We ran optB88-vdW on the (001) surface of ZrB12 (Fm-3m) (11.0 Å film) (remark: doubtful: it includes the strain energy of another functional's geometry) and found that its γ<sub>surf</sub> is 4.02 J/m^2.
When a Bi<sub>2</sub>Mg<sub>16</sub>Cd<sub>7</sub>Te<sub>23</sub>(11-1) slab (P1) is calculated with r²SCAN, the γ<sub>surf</sub> is 0.47 J/m^2.
When a RbCrSe<sub>2</sub>(11-20) slab (P-3m1) (7.6 Å thick) is calculated with rSCAN (remark: doubtful: it includes the strain energy of another functional's geometry), the γ<sub>surf</sub> is 0.45 J/m^2.
We ran PBEsol on a MgAl<sub>3</sub>GeN<sub>5</sub>(102) slab (P2<sub>1</sub>) and found that its γ<sub>surf</sub> is 2.03 J/m^2.
We ran r²SCAN on a Ho<sub>2</sub>Ni<sub>2</sub>Pb(001) slab (Cmmm) (top layer a half layer of Ho, then Ni<sub>2</sub>Pb) and found that its γ<sub>surf</sub> is 1.45 J/m^2.
We ran r²SCAN on a BiZr<sub>4</sub>Te<sub>3</sub>(20-23) slab (P-6m2) and found that its γ<sub>surf</sub> is 0.76 J/m^2.
We ran r²SCAN on a Cs<sub>3</sub>Hg<sub>2</sub>SnBi(001) slab (P2<sub>1</sub>/m) and found that its γ<sub>surf</sub> is 0.12 J/m^2.
When the (101) surface of LiSrN (P42/mmc) is calculated with r2SCAN+rVV10, the γ<sub>surf</sub> is 0.89 J/m^2.
We ran PBEsol on the triclinic BaGa3AlThN6 (100) surface (P1, no. 1) and found that its γ<sub>surf</sub> is 1.12 J/m^2.
We ran r²SCAN on the (116) surface of chalcopyrite ZnSnP2 (I-42d) and found that its γ<sub>surf</sub> is 0.91 J/m^2.
When a Na<sub>3</sub>NdBr<sub>6</sub>(0001) slab (R-3) is calculated with r2SCAN+rVV10, the γ<sub>surf</sub> is 0.20 J/m^2.
When Fe (α (bcc), Im-3m) is measured, the mean surface energy is 2.2 J/m². We ran vdW-DF-C09 on the (001) surface of Fe (Fm-3m) (10.2 Å film) (remark: doubtful: it includes the strain energy of another functional's geometry) and found that its γ<sub>surf</sub> is 3.61 J/m^2.
When a Co<sub>3</sub>Si<sub>4</sub>(010) slab (C2/m) (top layer Co<sub>3</sub>Si<sub>4</sub>, then Co<sub>3</sub>Si<sub>4</sub>) is calculated with r²SCAN, the γ<sub>surf</sub> is 1.95 J/m^2.
We ran r²SCAN on the (100) surface of MgInAl (P4/nmm) (6.2 Å film) and found that its γ<sub>surf</sub> is 0.59 J/m^2.
We ran r²SCAN on a Ta<sub>11</sub>V<sub>4</sub>(201) slab (P4<sub>2</sub>/mnm) and found that its γ<sub>surf</sub> is 2.88 J/m^2.
When the (001) surface of Nb2AuSn (I4/mmm) (ending in half a plane of AuSn over 2 Nb) is calculated with r²SCAN, the γ<sub>surf</sub> is 2.01 J/m^2.
When a Hf<sub>2</sub>Ni(112) slab (I4/mcm) (without spin polarization) is calculated with r²SCAN, the γ<sub>surf</sub> is 2.13 J/m^2.
We ran r²SCAN on a Sr<sub>8</sub>MnGe(001) slab (P4/nmm) and found that its γ<sub>surf</sub> is 0.29 J/m^2.
We ran r²SCAN on a BePt<sub>4</sub>S<sub>5</sub>(001) slab (I-4m2) and found that its γ<sub>surf</sub> is 1.17 J/m^2.
When a Cr<sub>5</sub>Si(010) slab (Cmmm) is calculated with r²SCAN, the γ<sub>surf</sub> is 1.91 J/m^2.
When a Ni<sub>2</sub>SnSb(11-20) slab (P-6m2) (3.9 Å thick) is calculated with HSE06 (remark: doubtful: it includes the strain energy of another functional's geometry), the γ<sub>surf</sub> is 1.11 J/m^2.
We ran r²SCAN on a BaLaAlTiO<sub>6</sub>(101) slab (Pmmm) and found that its γ<sub>surf</sub> is 1.17 J/m^2.
When a Sc<sub>5</sub>SeS<sub>5</sub>(100) slab (C2/m) (10.9 Å thick) is calculated with r2SCAN+SOC (remark: doubtful: it includes the strain energy of another functional's geometry), the γ<sub>surf</sub> is 1.54 J/m^2.
We ran r²SCAN on a Ca<sub>3</sub>LaN<sub>3</sub>(10-10) slab (P6<sub>3</sub>/mmc) and found that its γ<sub>surf</sub> is 0.90 J/m^2.